{"formula": "K2O", "sg": "Pnma", "xc": "PET-OMAD-S (machine-learned potential)", "Voigt–Reuss–Hill shear modulus [GPa]": 12.36, "polycrystalline Young's modulus (Hill) [GPa]": 31.86, "VRH Poisson's ratio": 0.289, "isotropic aggregate V_P [km/s]": 3.959, "transverse sound velocity v_t of the polycrystalline aggregate [km/s]": 2.158, "Debye temperature from elastic constants [K]": 265.6}
{"formula": "SiGe", "sg": "Pmma", "xc": "PET-OMAD-S (machine-learned potential)", "Voigt–Reuss–Hill shear modulus [GPa]": 45.09, "polycrystalline Young's modulus (Hill) [GPa]": 113.0, "relative energy vs. the sphalerite-type polymorph [meV per atom]": -0.47, "VRH Poisson's ratio": 0.253, "Vickers hardness predicted by an empirical model [GPa]": 6.809, "isotropic aggregate V_P [km/s]": 5.888}